Computed values

Q: What does r2SCAN+U give for double perovskite Sr2NiReO6?
A: The crystal density is 7.03 g/cm3.

Task: estimate the PBEsol result for La2CoNi [P-6m2] ((4,4) superlattice).
Answer: crystal density 7.561 g/cm3, mean distance to the closest neighbouring atom 2.626 Å, a 4.587 Å, cell parameter along the c axis 19.07 Å, mean nearest-neighbour (NN) distance of cobalt for a coordination number of 2 2.338 Å and mean nearest-neighbour (NN) distance of nickel for a coordination number of 2 2.429 Å

Task: estimate the r2SCAN+U result for Ni3GeO5 [P-1].
Answer: crystal density 6.16 g/cm3 and energy above the convex hull of competing phases 42 meV per atom

Q: What does r2SCAN give for Ru3Sn [Pmmn]?
A: The crystal density is 11.63 g/cm3, the cohesive energy (E_coh) is 5.40 eV atom⁻¹ and the density of states at the Fermi energy is 0.859 per eV per atom.

Q: What does r2SCAN give for NiWO4 [P2/c]?
A: The crystal density is 8.00 g/cm3 and the energy above the convex hull of competing phases is -60 meV per atom.

Task: estimate the r2SCAN+rVV10 result for At2Cl [C2].
Answer: crystal density 6.34 g/cm3 and formation energy E_f calculated with spin–orbit coupling (SOC) -0.258 eV atom⁻¹

Task: estimate the r2SCAN+rVV10 result for amorphous Ge25As17Te14Se44 (at.%) (remark: a learned potential made the glass).
Answer: volumetric mass density 4.56 g/cm3

Q: What does r2SCAN+U+rVV10 give for PdV2F12 [R-3]?
A: The crystal density is 3.92 g/cm3 and the energy above the convex hull of competing phases is -16 meV per atom.

Task: estimate the r2SCAN result for CuCdVO4 [Cmcm].
Answer: crystal density 5.53 g/cm3, energy above the convex hull of competing phases 27 meV per atom and cohesive energy (E_coh) 4.79 eV atom⁻¹

Q: What does r2SCAN+D4 give for SiS [Pnma] (no spin)?
A: The crystal density is 2.63 g/cm3 and the density of states at the Fermi energy is 0.029 per eV per atom.
In the lab, SiS (phase not stated) shows a density of 1.85 g/cm³.

Task: estimate the r2SCAN result for ZnNi2O3(O2) [C2/m].
Answer: crystal density 5.14 g/cm3, energy above the convex hull of competing phases 140 meV per atom, cohesive energy (E_coh) 4.10 eV atom⁻¹ and density of states at the Fermi energy 0.12 per eV per atom

Task: estimate the r2SCAN result for UCo4Sn [F-43m].
Answer: crystal density 11.2 g/cm3